- hexagonal VWCo6 in P-6m2, no. 187: r2SCAN meta-GGA unscreened Drude plasma energy 2.82 eV, lowest principal unscreened plasma frequency 2.59 eV, energy of the lowest-lying plasmon 16.08 eV, solar absorptance αs (opaque) 34 %, visible light transmission (VLT) through a 10 nm film 6 %, hyperbolic window width 0.00 eV